DFT results

Q: What does PBE+D3(BJ) give for ordered Mg0.2Cd0.4Zn0.4O [R3m]?
A: The unit cell volume (hexagonal axes, 30 atoms) is 416.7 Å³ and the volume per atom is 13.89 Å³.

Task: estimate the MACE-MPA-0+D3(BJ) (machine-learned potential) result for MgHgO2 [P3m1].
Answer: unit-cell volume 58.42 Å³, number of formula units Z 1 and volume per atom 14.61 Å³

Q: What does rVV10 give for CH3F [P2_1/c]?
A: The unit cell volume is 175.6 Å³, the number of atoms in the cell is 20 and the volume per atom is 8.779 Å³.

Task: estimate the DFT-PBEsol result for Li(H2SeO3)(HSeO3) [Pc].
Answer: cell volume V 254.4 Å³ and number of atoms in the cell 24

Task: estimate the MACE-MPA-0 (machine-learned potential) result for SnPb2CGe2 [I-4m2].
Answer: unit cell volume (Z = 2) 313.6 Å³

Task: estimate the DFT-r2SCAN result for RhPtAuIn [F-43m].
Answer: cell volume (Z = 4) 263.7 Å³

Q: What does DFT-r2SCAN give for Pu6ZrO12 [R-3]?
A: The unit cell volume (hexagonal axes, 57 atoms) is 838.5 Å³.

Q: What does r2SCAN+rVV10 give for GeSn4S7Se3 [P3m1]?
A: The conventional cell volume is 350.2 Å³ and the number of formula units Z is 1.

Q: What does r2SCAN+rVV10 give for B2 LuRh?
A: The unit cell volume is 36.52 Å³ and the number of formula units Z is 1.

Q: What does GFN1-xTB (tight binding) give for SnGeSi10 [Pm]?
A: The unit cell volume is 273.9 Å³ and the number of atoms in the cell is 12.

Task: estimate the MACE-MPA-0+D3(BJ) (machine-learned potential) result for AuInTe2 [I-42m].
Answer: cell volume V (Z = 4) 529.0 Å³ and volume per atom 33.06 Å³

Q: What does PBE+D3(BJ) give for TaNbS2Se2 [Cm]?
A: The cell volume is 238.8 Å³, the number of formula units Z is 2 and the volume per atom is 19.90 Å³.